Simulation summary

With r2SCAN, we obtain for Sc2MgIn5 [Pbam] a convex hull distance ΔE_hull of 0.0 meV/atom, a cohesion energy of 3.15 eV atom⁻¹, a DOS(E_F) of 0.37 per eV per atom, an unrenormalised electronic heat capacity coefficient of 6.96 mJ/(mol K²) and a crystallographic density D_x of 6.45 g/cm3.
Calculations on TiTaNb4 [C2/m] with r2SCAN yield a convex hull distance ΔE_hull of 30 meV/atom, a cohesion energy of 6.37 eV atom⁻¹, a DOS(E_F) of 1.57 per eV per atom, an unrenormalised electronic heat capacity coefficient of 22.26 mJ/(mol K²), a crystallographic density D_x of 9.31 g/cm3 and an E_form (SOC) of 0.026 eV atom⁻¹.
Calculations on Au5Zn7 [C2/m] with r2SCAN yield a convex hull distance ΔE_hull of 43 meV/atom, a cohesion energy of 2.46 eV atom⁻¹, a DOS(E_F) of 0.25 per eV per atom, an unrenormalised electronic heat capacity coefficient of 7.2 mJ/(mol K²), a crystallographic density D_x of 12.07 g/cm3 and an E_form (SOC) of -0.183 eV atom⁻¹.
Calculations on BeAlB [F-43m] with r2SCAN yield a convex hull distance ΔE_hull of 0.0 meV/atom, a cohesion energy of 4.61 eV atom⁻¹, a DOS(E_F) of 0.013 per eV per atom, an unrenormalised electronic heat capacity coefficient of 0.09 mJ/(mol K²) and a crystallographic density D_x of 2.56 g/cm3.
With r2SCAN, we obtain for ThPdP2 [I-4m2] a convex hull distance ΔE_hull of 4 meV/atom, a cohesion energy of 5.37 eV atom⁻¹, a DOS(E_F) of 0.27 per eV per atom, an unrenormalised electronic heat capacity coefficient of 2.52 mJ/(mol K²), a crystallographic density D_x of 8.39 g/cm3 and an E_form (SOC) of -1.162 eV atom⁻¹.
With r2SCAN, we obtain for La2Ni3RuSi4 [P-4m2] a convex hull distance ΔE_hull of 5 meV/atom, a cohesion energy of 5.49 eV atom⁻¹, a DOS(E_F) of 0.41 per eV per atom, an unrenormalised electronic heat capacity coefficient of 9.6 mJ/(mol K²) and a crystallographic density D_x of 6.77 g/cm3.
Calculations on SrPd2In2 [I4/mmm] with r2SCAN yield a convex hull distance ΔE_hull of 37 meV/atom, a cohesion energy of 3.63 eV atom⁻¹, a DOS(E_F) of 0.41 per eV per atom, an unrenormalised electronic heat capacity coefficient of 4.90 mJ/(mol K²) and a crystallographic density D_x of 7.47 g/cm3.
Calculations on Y2Pd3AuAl4 [P-4m2] with r2SCAN yield a convex hull distance ΔE_hull of 61 meV/atom, a cohesion energy of 4.69 eV atom⁻¹, a DOS(E_F) of 0.60 per eV per atom, an unrenormalised electronic heat capacity coefficient of 14.1 mJ/(mol K²), a crystallographic density D_x of 7.13 g/cm3 and an E_form (SOC) of -0.864 eV atom⁻¹.
Calculations on Cu6AlGe [Pmm2] with r2SCAN yield a convex hull distance ΔE_hull of 16 meV/atom, a cohesion energy of 3.94 eV atom⁻¹, a DOS(E_F) of 0.28 per eV per atom, an unrenormalised electronic heat capacity coefficient of 5.28 mJ/(mol K²) and a crystallographic density D_x of 8.18 g/cm3.
Calculations on V5Zn [Cmmm] with r2SCAN yield a convex hull distance ΔE_hull of 10 meV/atom, a cohesion energy of 4.16 eV atom⁻¹, a DOS(E_F) of 1.21 per eV per atom, an unrenormalised electronic heat capacity coefficient of 17.10 mJ/(mol K²) and a crystallographic density D_x of 6.66 g/cm3.
With r2SCAN, we obtain for K2ZrOsO6 [Fm-3m] a convex hull distance ΔE_hull of 0.0 meV/atom, a cohesion energy of 5.48 eV atom⁻¹, a DOS(E_F) of 0.32 per eV per atom, an unrenormalised electronic heat capacity coefficient of 7.5 mJ/(mol K²), a crystallographic density D_x of 5.88 g/cm3 and an E_form (SOC) of -2.234 eV atom⁻¹.
With r2SCAN, we obtain for Co6NiPt12 [R-3] a convex hull distance ΔE_hull of 49 meV/atom, a cohesion energy of 5.43 eV atom⁻¹, a DOS(E_F) of 0.95 per eV per atom, an unrenormalised electronic heat capacity coefficient of 42.4 mJ/(mol K²), a crystallographic density D_x of 17.28 g/cm3 and an E_form (SOC) of -0.091 eV atom⁻¹.
Calculations on Ti2Ru3Ga [P4/mmm] with r2SCAN yield a convex hull distance ΔE_hull of 22 meV/atom, a cohesion energy of 5.92 eV atom⁻¹, a DOS(E_F) of 0.41 per eV per atom, an unrenormalised electronic heat capacity coefficient of 5.70 mJ/(mol K²) and a crystallographic density D_x of 9.21 g/cm3.
With r2SCAN, we obtain for PdPtAgAu [R3m] a convex hull distance ΔE_hull of 55 meV/atom, a cohesion energy of 4.06 eV atom⁻¹, a DOS(E_F) of 0.63 per eV per atom, an unrenormalised electronic heat capacity coefficient of 5.88 mJ/(mol K²), a crystallographic density D_x of 15.6 g/cm3 and an E_form (SOC) of -0.043 eV atom⁻¹.
Calculations on ZrFeNiSi2 [I-4m2] with r2SCAN yield a convex hull distance ΔE_hull of 25 meV/atom, a cohesion energy of 5.55 eV atom⁻¹, a DOS(E_F) of 0.45 per eV per atom, an unrenormalised electronic heat capacity coefficient of 5.30 mJ/(mol K²) and a crystallographic density D_x of 6.35 g/cm3.
Calculations on Hf4MnIn3 [P4/mmm] with r2SCAN yield a convex hull distance ΔE_hull of 32 meV/atom, a cohesion energy of 4.69 eV atom⁻¹, a DOS(E_F) of 0.54 per eV per atom, an unrenormalised electronic heat capacity coefficient of 10.16 mJ/(mol K²), a crystallographic density D_x of 11.2 g/cm3 and an E_form (SOC) of -0.209 eV atom⁻¹.
Calculations on La2AgZn4Ga3 [P-4m2] with r2SCAN yield a convex hull distance ΔE_hull of 18 meV/atom, a cohesion energy of 3.02 eV atom⁻¹, a DOS(E_F) of 0.36 per eV per atom, an unrenormalised electronic heat capacity coefficient of 8.6 mJ/(mol K²) and a crystallographic density D_x of 7.17 g/cm3.
With r2SCAN, we obtain for Sr2AgGa2 [C2/m] a convex hull distance ΔE_hull of 57 meV/atom, a cohesion energy of 2.85 eV atom⁻¹, a DOS(E_F) of 0.45 per eV per atom, an unrenormalised electronic heat capacity coefficient of 5.35 mJ/(mol K²) and a crystallographic density D_x of 5.11 g/cm3.
With r2SCAN+rVV10, we obtain for La2SnTe [R-3m] a convex hull distance ΔE_hull of 21 meV/atom, a cohesion energy of 5.03 eV atom⁻¹, a DOS(E_F) of 0.17 per eV per atom, an unrenormalised electronic heat capacity coefficient of 1.56 mJ/(mol K²), a crystallographic density D_x of 6.21 g/cm3 and an E_form (SOC) of -1.421 eV atom⁻¹.
Calculations on SrGa2Sn2 [I4/mmm] with r2SCAN yield a convex hull distance ΔE_hull of 83 meV/atom, a cohesion energy of 3.14 eV atom⁻¹, a DOS(E_F) of 0.32 per eV per atom, an unrenormalised electronic heat capacity coefficient of 3.80 mJ/(mol K²), a crystallographic density D_x of 5.95 g/cm3 and an E_form (SOC) of -0.338 eV atom⁻¹.
With r2SCAN, we obtain for K3LiIr2O9 [P63/mmc] a convex hull distance ΔE_hull of 0.0 meV/atom, a cohesion energy of 4.17 eV atom⁻¹, a DOS(E_F) of 0.50 per eV per atom, an unrenormalised electronic heat capacity coefficient of 17.8 mJ/(mol K²), a crystallographic density D_x of 5.37 g/cm3 and an E_form (SOC) of -1.255 eV atom⁻¹.
Calculations on La4SnPSe2 [P2/m] with r2SCAN+rVV10 yield a convex hull distance ΔE_hull of 44 meV/atom, a cohesion energy of 5.50 eV atom⁻¹, a DOS(E_F) of 0.32 per eV per atom, an unrenormalised electronic heat capacity coefficient of 6.00 mJ/(mol K²), a crystallographic density D_x of 5.97 g/cm3 and an E_form (SOC) of -1.834 eV atom⁻¹.
Calculations on Ba2Ag6As5 [I4/mmm] with r2SCAN yield a convex hull distance ΔE_hull of 36 meV/atom, a cohesion energy of 3.18 eV atom⁻¹, a DOS(E_F) of 0.21 per eV per atom, an unrenormalised electronic heat capacity coefficient of 6.4 mJ/(mol K²) and a crystallographic density D_x of 7.28 g/cm3.
Calculations on LaAu4Si2 [Cmmm] with r2SCAN yield a convex hull distance ΔE_hull of 0.0 meV/atom, a cohesion energy of 4.38 eV atom⁻¹, a DOS(E_F) of 0.31 per eV per atom, an unrenormalised electronic heat capacity coefficient of 5.11 mJ/(mol K²), a crystallographic density D_x of 12.21 g/cm3 and an E_form (SOC) of -0.544 eV atom⁻¹.